DFT (PBE) run on Y2CrB6C4 (Pbam) finished: largest local magnetic moment (spin contribution) = 0.000 Bohr magnetons
r2SCAN meta-GGA run on lithium strontium nitride Li₁₁Sr₂N₅ (Cmmm, orthorhombic) finished: D_calc = 2.22 g/cc, formation energy ΔEcp relative to the most competing phases = 39 meV atom⁻¹, cohesive energy = 2.97 eV atom⁻¹